First-principles data

compound & symmetry & case & functional & remark & result & measured \\
\hline
WO$_3$ (tungsten trioxide) & P-42$_1$m & - & r2SCAN shifted to the HSE06 gap & - & threshold energy for direct absorption of 1 per micrometer 3.73 eV; calculated onset–gap separation (E$_{onset}$ − E$_{gap}$) 0.38 eV; threshold energy for direct absorption of 10 per micrometer 3.95 eV; direct absorption coefficient at 589 nm 0.00 per μm; maximum theoretical PV efficiency for a 0.5-micrometer-thick absorber (direct absorption only) 0.6 % & - \\
ordered InTe$_{0.5}$Se$_{0.5}$ & I4$_1$/amd & - & r2SCAN+rVV10 & - & electronic density of states at the Fermi level N(E$_F$) 0.45 per eV per atom & - \\
Pt$_2$Se$_3$ & R-3m & - & rVV10 & - & elastic stiffness coefficient c$_{33}$ 78.30 GPa; elastic stiffness coefficient c$_{44}$ 33.67 GPa; ν$_H$ 0.328 & - \\
DyAl$_3$Cl$_{12}$(10-12) surface & P3$_1$12 & outermost layer Cl, subsurface Cl and 2 Cl, from the bulk band edges & HSE06 & 4f levels left out & surface electron affinity (EA) 3.16 eV & - \\
LaAgO2 & P63/mmc & (10-11) surface, ending in half a plane of La over O, from the bulk band edges & HSE06 & - & surface electron affinity (EA) 0.40 eV & - \\
Ti$_2$Ta$_3$Rh & C2/m & - & r²SCAN & - & electric field gradient V$_{zz}$ at Rh 7.80 ×10²¹ V/m²; Rh quadrupolar asymmetry parameter η$_Q$ 0.62 & - \\
ordered CdGa$_{0.5}$Al$_{0.5}$ & C2/m & - & r²SCAN & - & volume 19.7 Å^3/atom & - \\
Ca$_2$RhGe$_2$ & P4/mbm & - & r²SCAN & - & lightness (L*) 76; CIELAB a* 0.00; color parameter b* -2; CIELAB chroma 2 & - \\
CaNiSi$_2$ & R-3m & - & r²SCAN & - & shortest Ni–Si distance 2.32 Å; shortest Ca–Si distance 3.02 Å & - \\
Tl$_2$Ni$_3$Se$_4$ & Fmmm & +1.2% shear deformation between [010] and [100] & HSE06 & - & mean nearest-neighbour (NN) spacing 2.580 Å; minimum first-shell coordination distance d$_{min}$ of Tl 3.490 Å; maximum first-shell bond length around thallium 3.899 Å & - \\
LaAuZnP$_2$ & P3m1 & - & GGA-PBEsol & - & softest optical mode frequency at q = 0 (negative if unstable) 53.68 cm-1 & - \\
Cs$_2$CeHoSe$_4$ & P-3m1 & - & r2SCAN+rVV10 & 4f levels left out & energy above the convex hull 9 meV per atom; ρ 5.56 g/cc; total magnetic moment without the Ho 4f contribution 1 μB per formula unit & - \\
LaHf$_3$N$_4$ & P6$_3$/mmc & - & r²SCAN & - & bulk modulus B$_0$ 216 GPa & - \\
MgV$_2$O$_2$F$_6$ & C2 & - & r2SCAN+U & - & E$_{form}$ -3.05 eV/atom & - \\
Pd(100) [Fm-3m]/BaTiO$_3$(100) [P4mm] stack & - & - & r2SCAN+rVV10 & this method failed a lab check: work of separation & separation work 1.90 J/m2 & - \\
ε1-copper germanide & Pmmn & (001) biaxial strain, ε$_∥$ = +2%, ε$_⊥$ = 0 & LDA & - & calculated band gap E$_g$ 0.00 eV & - \\
CaMn$_2$P$_2$(10-11) surface & P-3m1 & outermost layer Mn, subsurface P, from the bulk band edges & HSE06 & - & surface electron affinity (EA) 2.54 eV & - \\
Au$_4$Sn & C2/m & - & r²SCAN & - & ρ 16.1 g/cc & - \\
Mg$_4$NiAu$_2$ & R-3m & - & r²SCAN & - & electronic density of states at the Fermi level N(E$_F$) 0.35 per eV per atom & - \\
CsTlHgBr6 & P312 & - & r2SCAN + spin-orbit coupling & - & VB spin splitting 34 meV; spin splitting Δ$_{CB}$ 0.00 meV & - \\
BaZrTeO$_6$ & P-31c & - & HSE06 & - & calculated minimum direct band gap 4.71 eV; ρ 5.17 g/cc; energy above the convex hull of competing phases 1 meV per atom & - \\
amorphous Hf$_{0.2}$Zr$_{0.8}$O$_2$ in contact with 4H-SiC & - & - & r2SCAN with hybrid band edges & a learned potential made the glass & hole injection barrier 2.055 eV & - \\
MnP-type palladium monosilicide & Pnma & (001)-plane biaxial strain: -1% & PET-OMAD-S (machine-learned potential) & - & total energy per atom referenced to zero strain 1.896 meV per atom; direction-averaged in-plane stress σ$_{ip}$ (positive for tension) -2.116 GPa & - \\
C$_{24}$H$_{30}$Cd$_2$N$_2$O$_{10}$ & P-1 & - & r2SCAN + spin-orbit coupling & - & VB spin splitting 0.00 meV; k-linear spin-splitting coefficient of the valence band 0.00 eV Å; spin splitting Δ$_{CB}$ 0.00 meV; spin-splitting coefficient α for conduction electrons 0.00 eV Å & - \\
ordered Fe$_3$Ge$_{0.5}$Si$_{0.5}$ & P4/mmm & - & r²SCAN & - & ρ 7.78 g/cc; energy above the convex hull of competing phases 36 meV per atom; E$_{coh}$ 4.68 eV/atom; total DOS at the Fermi energy 0.63 per eV per atom & - \\
ZnGaAlSe$_4$ & I-4 & temperature: 300 K & r²SCAN & - & a-axis lattice thermal conductivity of a single 100 nm grain 5.0 W/m·K; intragrain lattice thermal conductivity along b for a grain size of 100 nm 5.0 W/m·K; c-axis κ$_{ph}$ within one 100 nm crystallite 3.7 W/m·K & - \\
Ba$_2$Pt & R-3m & - & r2SCAN+rVV10 & - & Ba 5p orbital occupancy per atom 6.0; barycentre of the filled part of the Ba 5p band referenced to the Fermi energy -14.14 eV; Pt 5d orbital occupancy per atom 9.5; barycentre of the filled part of the Pt 5d band referenced to the Fermi energy -2.98 eV & - \\
Y$_6$MoO$_{12}$ & R-3 & mobile holes (h⁺) & HSE06 + spin-orbit coupling & - & Seebeck coefficient at 300 K and a carrier concentration of 1e+18 cm⁻³ 766 μV K⁻¹; Seebeck coefficient at 300 K and a carrier concentration of 1e+19 cm⁻³ 567 μV K⁻¹; Seebeck coefficient at 300 K and a carrier concentration of 1e+20 cm⁻³ 370 μV K⁻¹; Seebeck coefficient at 300 K and a carrier concentration of 1e+21 cm⁻³ 178 μV K⁻¹ & - \\
Sn$_2$MoO$_6$(101) surface & P4$_2$/mnm & - & r²SCAN & - & surface formation energy 0.54 J/m2 & - \\
Sr6Co(CN2)2N3 & P21212 & (110) surface, ending in 2 Sr over N and, on the other side, ending in Sr over N & r²SCAN & The ionisation energy lies outside the usual range, so it may be wrong & average surface energy 0.75 J/m2; energy of the lowest unoccupied surface state below the CBM 0.44 eV; isotropic part of the mean tensile surface stress 0.2 N/m & - \\
rock-salt gallium nitride & - & - & AFQMC & - & E$_{coh}$ 4.101 eV/atom & GaN (wurtzite, P63mc): cohesive energy 4.53 eV per atom \\
ScHfN2 & R-3m & (10-11) surface, ending in half a plane of Sc over N & r²SCAN & - & surface formation energy 2.57 J/m2 & - \\